Simulation summary

compound & symmetry & functional & result \\
\hline
Y2IrAuC & P4/mmm & r2SCAN meta-GGA & unit cell volume 96.15 Å³; number of formula units Z 1 \\
Pt$_{3}$Sc$_{2}$Y & P4/mmm, #123 & r2SCAN meta-GGA & unit cell volume 112.8 Å³; number of atoms in the cell 6; volume per atom 18.80 Å³ \\
PbLi$_{2}$GeS$_{4}$ & I$\bar{4}$2m, #121 & r2SCAN+rVV10 & cell volume V (Z = 2) 329.4 Å³ \\
Ni$_{7}$RuGe$_{4}$ & P$\bar{3}$m1, #164 & HSE06 hybrid DFT & unit cell volume 140.5 Å³; number of formula units Z 1 \\